DFT results

Q: What does DFT-r2SCAN give for tetragonal TiNb2Rh9 (P4/mmm)?
A: The E_hull is 0.0 meV per atom, the cohesion energy is 6.15 eV/atom, the DOS at the Fermi level is 0.53 per eV per atom, the unrenormalized Sommerfeld coefficient γ0 is 15.1 mJ/(mol K²) and the density is 11.24 g cm⁻³.

Q: What does r²SCAN+rVV10 give for a-Si0.71P0.15Mg0.14O1.935 (remark: a learned potential made the glass)?
A: The phonon entropy at room temperature is 1.74 k_B per atom and the ZPVE is 102 meV per atom.

Task: estimate the PBEsol+DMFT result for Pb2VO4 (I4/mmm).
Answer: Sommerfeld coefficient 36.092 mJ/(mol K²)

Q: What does r²SCAN+rVV10 give for amorphous Si89B11 at 2.244 g/cm³ (remark: a learned potential made the glass)?
A: The phonon entropy at room temperature is 2.39 k_B per atom and the ZPVE is 62.0 meV per atom.

Task: estimate the r²SCAN, harmonic result for tetragonal double perovskite Sr2GaSbO6.
Answer: ratio of upper to lower edge energy of the lowest-energy phonon gap with the r2SCAN meta-GGA (taken as 1 if gapless) 1.07, E_ZPE (r2SCAN) 59.5 meV per atom and r²SCAN-calculated S_vib at 298 K 219 J/(mol K)

Q: What does DFT-r2SCAN give for Zr12TaIn3 (P4/mmm)?
A: The E_hull is 49 meV per atom, the cohesion energy is 5.39 eV/atom, the DOS at the Fermi level is 0.90 per eV per atom, the unrenormalized Sommerfeld coefficient γ0 is 33.9 mJ/(mol K²), the density is 7.54 g cm⁻³ and the energy of formation including the spin-orbit interaction is -0.179 eV/atom.

Task: estimate the DFT-r2SCAN result for monoclinic Ba8MgIn2 (C2/m).
Answer: E_hull 9 meV per atom, cohesion energy 2.33 eV/atom, DOS at the Fermi level 0.72 per eV per atom, unrenormalized Sommerfeld coefficient γ0 18.6 mJ/(mol K²) and density 4.20 g cm⁻³

Q: What does DFT-r2SCAN give for monoclinic ScV3O9 (C2/c)?
A: The isochoric molar heat capacity at 50 K is 48 J/(mol K), the isochoric molar heat capacity at 100 K is 109 J/(mol K), the isochoric molar heat capacity at 200 K is 190 J/(mol K), the isochoric molar heat capacity at 298 K is 234 J/(mol K), the isochoric molar heat capacity at 600 K is 291 J/(mol K) and the isochoric molar heat capacity at 1000 K is 311 J/(mol K).

Task: estimate the DFT-r2SCAN result for tetragonal Fe4PdPt15 (P4/mmm).
Answer: E_hull 0.0 meV per atom, cohesion energy 5.65 eV/atom, DOS at the Fermi level 0.78 per eV per atom, unrenormalized Sommerfeld coefficient γ0 37.0 mJ/(mol K²), density 18.32 g cm⁻³ and energy of formation including the spin-orbit interaction -0.236 eV/atom

Task: estimate the DFT-r2SCAN result for Ca2MnN3 (C2/c).
Answer: phonon entropy at 50 K 6.0 J/(mol K), phonon entropy at 100 K 27.6 J/(mol K), phonon entropy at 200 K 78.0 J/(mol K), phonon entropy at 298 K 120.0 J/(mol K), phonon entropy at 600 K 210.0 J/(mol K) and phonon entropy at 1000 K 283.2 J/(mol K)

Task: estimate the DFT-r2SCAN result for monoclinic Pd6B (C2/c).
Answer: E_hull 0.0 meV per atom, cohesion energy 4.60 eV/atom, DOS at the Fermi level 0.55 per eV per atom, unrenormalized Sommerfeld coefficient γ0 9.03 mJ/(mol K²) and density 10.99 g cm⁻³

Q: What does r²SCAN+rVV10 give for amorphous Ga63Zn37 oxide (remark: a learned potential made the glass)?
A: The phonon entropy at room temperature is 2.50 k_B per atom and the ZPVE is 67.0 meV per atom.

Task: estimate the DFT-r2SCAN result for tetragonal Ti3Mn2Co (P4/mmm).
Answer: E_hull 13 meV per atom, cohesion energy 4.43 eV/atom, DOS at the Fermi level 0.58 per eV per atom, unrenormalized Sommerfeld coefficient γ0 8.28 mJ/(mol K²) and density 6.54 g cm⁻³

Q: What does DFT-r2SCAN give for tetragonal Nb5Mo4Al (P4/mmm)?
A: The E_hull is 36 meV per atom, the cohesion energy is 5.99 eV/atom, the DOS at the Fermi level is 0.48 per eV per atom, the unrenormalized Sommerfeld coefficient γ0 is 11.3 mJ/(mol K²) and the density is 8.68 g cm⁻³.

Q: What does DFT-r2SCAN give for rhombohedral AgBi2RhO6 (R3)?
A: The isochoric molar heat capacity at 50 K is 54 J/(mol K), the isochoric molar heat capacity at 100 K is 106 J/(mol K), the isochoric molar heat capacity at 200 K is 175 J/(mol K), the isochoric molar heat capacity at 298 K is 208 J/(mol K), the isochoric molar heat capacity at 600 K is 238 J/(mol K) and the isochoric molar heat capacity at 1000 K is 245 J/(mol K).

Task: estimate the PBEsol+DMFT result for cubic ZrVW4 (F-43m).
Answer: Sommerfeld coefficient 9.582 mJ/(mol K²)

Q: What does DFT-r2SCAN give for MgRhZn2 (I4/mmm)?
A: The E_hull is 18 meV per atom, the cohesion energy is 2.93 eV/atom, the DOS at the Fermi level is 0.35 per eV per atom, the unrenormalized Sommerfeld coefficient γ0 is 3.28 mJ/(mol K²) and the density is 7.51 g cm⁻³.

Experimentally, CuGaS2 (chalcopyrite, I-42d) has a density of 4.35 g/cm³.
Q: What does DFT-r2SCAN give for CuGaS2 (Pmn21)?
A: The E_hull is 82 meV per atom, the cohesion energy is 3.79 eV/atom, the DOS at the Fermi level is 0.005 per eV per atom, the unrenormalized Sommerfeld coefficient γ0 is 0.052 mJ/(mol K²) and the density is 4.36 g cm⁻³.

Q: What does DFT-PBEsol give for tetragonal CdZr2Al (P4/mmm)?
A: The lowest zone-centre optic mode frequency (negative when imaginary) is 95.32 cm^-1, the isotropically averaged linear thermal expansion coefficient (TEC) at room temperature is 10.03 ppm/K, the average Grüneisen parameter at room temperature is 1.529, the isobaric heat capacity at room temperature is 96.72 J/(mol K) and the absolute entropy at 298.15 K is 134.28 J/(mol K).

Q: What does DFT-r2SCAN give for orthorhombic SrYAl (Cmcm)?
A: The E_hull is 74 meV per atom, the cohesion energy is 3.41 eV/atom, the DOS at the Fermi level is 0.71 per eV per atom, the unrenormalized Sommerfeld coefficient γ0 is 5.04 mJ/(mol K²) and the density is 3.16 g cm⁻³.

Task: estimate the r²SCAN+rVV10 result for K2ThSeS2 (C2/m).
Answer: isochoric molar heat capacity at 50 K 53.4 J/(mol K), isochoric molar heat capacity at 100 K 103.8 J/(mol K), isochoric molar heat capacity at 200 K 134.4 J/(mol K), isochoric molar heat capacity at 298 K 142.8 J/(mol K), isochoric molar heat capacity at 600 K 147.6 J/(mol K) and isochoric molar heat capacity at 1000 K 148.8 J/(mol K)

Q: What does PET-OMat, harmonic, at constant volume, on a structure that the potential relaxed and DFT didn't give for monoclinic CaNiN2 (C2/m)?
A: The harmonic vibrational heat capacity at T = 298 K using a machine-learning force field (MLFF) is 78.4 J/(mol K).

Task: estimate the DFT-r2SCAN result for Sc4AgZn3 (P4/mmm).
Answer: E_hull 0.0 meV per atom, cohesion energy 3.30 eV/atom, DOS at the Fermi level 0.73 per eV per atom, unrenormalized Sommerfeld coefficient γ0 13.84 mJ/(mol K²) and density 5.33 g cm⁻³

Q: What does DFT-r2SCAN give for orthorhombic ScTi2NiCu2Al3 (Amm2)?
A: The E_hull is 40 meV per atom, the cohesion energy is 4.52 eV/atom, the DOS at the Fermi level is 0.59 per eV per atom, the unrenormalized Sommerfeld coefficient γ0 is 12.51 mJ/(mol K²) and the density is 5.00 g cm⁻³.

Q: What does DFT-r2SCAN give for CaMgSn2 (P4/mmm)?
A: The E_hull is 84 meV per atom, the cohesion energy is 3.00 eV/atom, the DOS at the Fermi level is 0.39 per eV per atom, the unrenormalized Sommerfeld coefficient γ0 is 3.64 mJ/(mol K²), the density is 4.95 g cm⁻³ and the energy of formation including the spin-orbit interaction is -0.417 eV/atom.

Task: estimate the PBEsol+DMFT result for tetragonal PbNiBiF (P4/nmm) (+0.75% uniaxial strain parallel to [001]).
Answer: Sommerfeld coefficient 7.600 mJ/(mol K²)

Q: What does DFT-r2SCAN give for δ-tungsten mononitride (WN)?
A: The isotropically averaged linear thermal expansion coefficient (TEC) at room temperature is 9.599 ppm/K, the average Grüneisen parameter at room temperature is 3.354, the isobaric heat capacity at room temperature is 43.52 J/(mol K) and the absolute entropy at 298.15 K is 51.04 J/(mol K).

Task: estimate the DFT-r2SCAN result for monoclinic CaYP7O20 (C2/c).
Answer: phonon entropy at 50 K 52 J/(mol K), phonon entropy at 100 K 148 J/(mol K), phonon entropy at 200 K 336 J/(mol K), phonon entropy at 298 K 496 J/(mol K), phonon entropy at 600 K 870 J/(mol K) and phonon entropy at 1000 K 1201 J/(mol K)

Q: What does DFT-r2SCAN give for sanguite (KCuCl3) (P21/c)?
A: The isochoric molar heat capacity at 50 K is 48.0 J/(mol K), the isochoric molar heat capacity at 100 K is 86.0 J/(mol K), the isochoric molar heat capacity at 200 K is 111.5 J/(mol K), the isochoric molar heat capacity at 298 K is 118.5 J/(mol K), the isochoric molar heat capacity at 600 K is 123.0 J/(mol K) and the isochoric molar heat capacity at 1000 K is 124.0 J/(mol K).

Task: estimate the PBEsol+DMFT result for cubic Cr3Ge (Fm-3m) (biaxial ε∥ = +0.5%, (111) plane).
Answer: Sommerfeld coefficient 16.256 mJ/(mol K²)

Task: estimate the PBEsol+DMFT result for Mn2CoAl2B2 (Cmmm).
Answer: Sommerfeld coefficient 23.058 mJ/(mol K²)

Q: What does PBEsol+DMFT give for trigonal CoNi4Al5 (P3m1)?
A: The Sommerfeld coefficient is 23.24 mJ/(mol K²).